DFT results

According to r2SCAN+rVV10 shifted to the HSE06 gap, rhombohedral C2Cs2O6Zn [#166] has an index of refraction at 589 nm for light polarized perpendicular to the c-axis of 1.76 and a n_c(589 nm) of 1.60.

According to r2SCAN shifted to the HSE06 gap+SOC, rhombohedral F6IrSc [#148] has an index of refraction at 589 nm for light polarized perpendicular to the c-axis of 1.64 and a n_c(589 nm) of 1.66.

According to r2SCAN shifted to the HSE06 gap, trigonal CrNpO6Sr [#163] has an index of refraction at 589 nm for light polarized perpendicular to the c-axis of 2.31 and a n_c(589 nm) of 2.02.

At the r2SCAN shifted to the HSE06 gap+SOC level, trigonal Bi2ClISe2 [#156] shows an index of refraction at 589 nm for light polarized perpendicular to the c-axis of 3.69 and a n_c(589 nm) of 3.37.

According to r2SCAN shifted to the HSE06 gap, orthorhombic As2CsGa2O7Rb [#44] has a refractive index n_a at 589 nm of 1.75, a refractive index n_b at 589 nm of 1.71 and a n_c(589 nm) of 1.75.

At the r2SCAN+rVV10 shifted to the HSE06 gap level, monoclinic CdCl2IIn [#11] shows a refractive index n_b at 589 nm of 2.29, a refractive index (589 nm, 16° from c) of 2.34 and a principal refractive index at 589 nm (21° from a) of 2.39.

According to r2SCAN+rVV10 shifted to the HSE06 gap, orthorhombic KO4PTl2 [#31] has a refractive index n_a at 589 nm of 2.10, a refractive index n_b at 589 nm of 2.01 and a n_c(589 nm) of 2.11.

According to r2SCAN+rVV10 shifted to the HSE06 gap, rhombohedral Br6CaPu [#148] has an index of refraction at 589 nm for light polarized perpendicular to the c-axis of 2.19 and a n_c(589 nm) of 2.42.

At the r2SCAN+rVV10 shifted to the HSE06 gap level, tetragonal Cs3PaTe8 [#121] shows an index of refraction at 589 nm for light polarized perpendicular to the c-axis of 2.75 and a n_c(589 nm) of 3.23.

According to r2SCAN shifted to the HSE06 gap, ScNbO4 [C2/m] has a principal refractive index at 589 nm (20° from a) of 2.03, a refractive index n_b at 589 nm of 2.07 and a refractive index (589 nm, 37° from c) of 2.09.

According to r2SCAN shifted to the HSE06 gap, trigonal F9Hg2Tl3Zn [#164] has an index of refraction at 589 nm for light polarized perpendicular to the c-axis of 1.84 and a n_c(589 nm) of 1.85.

At the r2SCAN+rVV10 shifted to the HSE06 gap level, tetragonal Ag2KPSe4 [#121] shows an index of refraction at 589 nm for light polarized perpendicular to the c-axis of 2.90 and a n_c(589 nm) of 2.63.

At the r2SCAN+rVV10 shifted to the HSE06 gap level, monoclinic K3La2Se6Tb [#12] shows an index of refraction at 589 nm for light polarized perpendicular to the ab-plane of 2.28, a refractive index n_b at 589 nm of 2.46 and a refractive index n_a at 589 nm of 2.46.

At the r2SCAN+rVV10 shifted to the HSE06 gap level, Cs3LaSm2Te6 [C2/m] shows an index of refraction at 589 nm for light polarized perpendicular to the ab-plane of 2.60, a refractive index n_b at 589 nm of 2.83 and a refractive index n_a at 589 nm of 2.83.

At the r2SCAN shifted to the HSE06 gap level, monoclinic K2O7P2Sn [#14] shows a refractive index n_b at 589 nm of 1.67, a refractive index at 589 nm for light polarized nearly perpendicular to the ab plane of 1.69 and a principal refractive index at 589 nm (5° from a) of 1.70.

According to r2SCAN+U shifted to the HSE06 gap, tetragonal AcCaMo2O8 [#82] has an index of refraction at 589 nm for light polarized perpendicular to the c-axis of 2.20 and a n_c(589 nm) of 2.09.

At the r2SCAN+U+rVV10 shifted to the HSE06 gap level, hexagonal Cl3TlV [#194] shows an index of refraction at 589 nm for light polarized perpendicular to the c-axis of 2.03 and a n_c(589 nm) of 2.06.

According to r2SCAN+U shifted to the HSE06 gap, monoclinic CoO8S2Tl [#12] has a refractive index (589 nm, 46° from c) of 2.07, a RI at 589 nm (vibration direction 50° from b) of 2.18 and a RI at 589 nm (vibration direction 41° from b) of 2.21.

According to r2SCAN shifted to the HSE06 gap, monoclinic Ag3KSe2 [#12] has an index of refraction at 589 nm approximately perpendicular to the bc-plane of 2.77, a refractive index n_b at 589 nm of 2.86 and a refractive index (589 nm, 9° from c) of 3.08.

At the r2SCAN+rVV10 shifted to the HSE06 gap level, triclinic C16H10Br2O3 [#2] shows a refractive index (589 nm, 25° from c) of 1.75, a principal refractive index at 589 nm (44° from a) of 1.83 and a RI at 589 nm (vibration direction 47° from b) of 2.26.

At the r2SCAN+U shifted to the HSE06 gap level, monoclinic CuF9K3Ni2 [#12] shows a principal refractive index at 589 nm (35° from a) of 1.48, a refractive index n_b at 589 nm of 1.52 and a refractive index (589 nm, 37° from c) of 1.52.

At the r2SCAN shifted to the HSE06 gap level, monoclinic BBiO3 [#13] shows a refractive index (589 nm, 9° from c) of 2.07, a refractive index n_b at 589 nm of 2.12 and an index of refraction at 589 nm approximately perpendicular to the bc-plane of 2.21.

At the r2SCAN shifted to the HSE06 gap level, trigonal BiF6LiZn [#163] shows an index of refraction at 589 nm for light polarized perpendicular to the c-axis of 1.65 and a n_c(589 nm) of 1.66.

At the r2SCAN shifted to the HSE06 gap level, Ca3SbN [P63/mmc] shows an index of refraction at 589 nm for light polarized perpendicular to the c-axis of 3.36 and a n_c(589 nm) of 3.26.